Calculated properties

When the CaTi2O4(100) surface (Cmcm) (CaTi2O4-terminated, with CaTi2O4 beneath) is calculated with r2SCAN+U, the highest filled level of the slab below the vacuum is 3.05 eV and the tensile surface stress averaged over directions is -0.2 N/m.